First-principles data

Formula & Space group & Method & Result \\
\hline
WTeO6 & R-3 & r²SCAN & 50 K vibrational entropy 6.4 J/(mol K); 100 K vibrational entropy 28.0 J/(mol K); 200 K vibrational entropy 84.0 J/(mol K); 298 K vibrational entropy 134.4 J/(mol K); 600 K vibrational entropy 249.6 J/(mol K); 1000 K vibrational entropy 345.6 J/(mol K) \\
Ca$_{3}$HfN$_{6}$Zr$_{2}$ & C2/m & r²SCAN & heat capacity at 50 K and constant volume 26 J/(mol K); heat capacity at 100 K and constant volume 90 J/(mol K); heat capacity at 200 K and constant volume 190 J/(mol K); heat capacity at 298 K and constant volume 238 J/(mol K); heat capacity at 600 K and constant volume 281 J/(mol K); heat capacity at 1000 K and constant volume 293 J/(mol K) \\
Ba$_{12}$O$_{19}$V$_{4}$ & C2/m & r²SCAN & energy above the hull (EAH) 16 meV atom⁻¹; cohesive energy E$_{c}$ 5.65 eV atom⁻¹; total DOS at the Fermi energy 0.28 per eV per atom; bare electronic specific heat coefficient γ 22.8 mJ/(mol K²); density ρ 5.71 g/cm³ \\
Ca$_{3}$In$_{7}$Pd$_{4}$ & C2/m & r²SCAN & energy above the hull (EAH) 44 meV atom⁻¹; cohesive energy E$_{c}$ 3.47 eV atom⁻¹; total DOS at the Fermi energy 0.36 per eV per atom; bare electronic specific heat coefficient γ 11.9 mJ/(mol K²); density ρ 7.12 g/cm³ \\
As$_{2}$GeNi$_{7}$ & I4/mmm & PBEsol+DMFT & electronic specific heat coefficient 14.94 mJ/(mol K²) \\
CaCu2Al10 & Fmmm & r²SCAN & energy above the hull (EAH) 54 meV atom⁻¹; cohesive energy E$_{c}$ 3.67 eV atom⁻¹; total DOS at the Fermi energy 0.33 per eV per atom; bare electronic specific heat coefficient γ 10.1 mJ/(mol K²); density ρ 3.38 g/cm³ \\
BaCaSn$_{2}$ & Cmcm & r²SCAN & energy above the hull (EAH) 35 meV atom⁻¹; cohesive energy E$_{c}$ 3.42 eV atom⁻¹; total DOS at the Fermi energy 0.32 per eV per atom; bare electronic specific heat coefficient γ 2.96 mJ/(mol K²); density ρ 5.03 g/cm³; heat of formation with spin-orbit effects included -0.765 eV atom⁻¹ \\
La$_{2}$Rh & Cmcm & r²SCAN & energy above the hull (EAH) 35 meV atom⁻¹; cohesive energy E$_{c}$ 5.01 eV atom⁻¹; total DOS at the Fermi energy 0.91 per eV per atom; bare electronic specific heat coefficient γ 6.48 mJ/(mol K²); density ρ 7.21 g/cm³ \\
TiRuP & P-62m & r²SCAN & heat capacity at 50 K and constant volume 12.6 J/(mol K); heat capacity at 100 K and constant volume 35.1 J/(mol K); heat capacity at 200 K and constant volume 58.2 J/(mol K); heat capacity at 298 K and constant volume 66.3 J/(mol K); heat capacity at 600 K and constant volume 72.6 J/(mol K); heat capacity at 1000 K and constant volume 74.1 J/(mol K) \\
AuNbRh$_{2}$ & Pmmn & r²SCAN & energy above the hull (EAH) 28 meV atom⁻¹; cohesive energy E$_{c}$ 5.59 eV atom⁻¹; total DOS at the Fermi energy 0.60 per eV per atom; bare electronic specific heat coefficient γ 5.68 mJ/(mol K²); density ρ 13.39 g/cm³; heat of formation with spin-orbit effects included -0.420 eV atom⁻¹ \\
Au3InBiSb & P21/m & r²SCAN & energy above the hull (EAH) 43 meV atom⁻¹; cohesive energy E$_{c}$ 2.99 eV atom⁻¹; total DOS at the Fermi energy 0.37 per eV per atom; bare electronic specific heat coefficient γ 5.28 mJ/(mol K²); density ρ 11.82 g/cm³; heat of formation with spin-orbit effects included -0.063 eV atom⁻¹ \\
Ni3Ge & I4/mmm & r²SCAN & energy above the hull (EAH) 44 meV atom⁻¹; cohesive energy E$_{c}$ 4.66 eV atom⁻¹; total DOS at the Fermi energy 0.54 per eV per atom; bare electronic specific heat coefficient γ 5.04 mJ/(mol K²); density ρ 9.35 g/cm³ \\